DFT results

r²SCAN gives Sc₅HfGa₃ (P6₃/mcm, no. 193) a shortest Sc–Ga bond length of 2.76 Å, a Hf–Hf nearest-neighbor distance of 3.03 Å and a Sc–Sc nearest-neighbor distance of 3.03 Å.

r²SCAN predicts that Cs₂NaTiOF₅ (I4mm, no. 107) has a shortest Ti–O bond length of 1.70 Å, a shortest Ti–F bond length of 1.95 Å, a shortest Na–F bond length of 2.37 Å and a shortest Cs–F bond length of 3.06 Å.

r2SCAN+rVV10 gives Rb₃TbSb₂Te₆ (C2/m, no. 12) a shortest Sb–Te bond length of 3.09 Å, a shortest Tb–Te bond length of 3.11 Å and a shortest Rb–Te bond length of 3.62 Å.

r²SCAN gives UFeAs₂ (P4/nmm, no. 129) a shortest Fe–As bond length of 2.52 Å, an As–As nearest-neighbor distance of 2.80 Å and a shortest U–As bond length of 2.97 Å.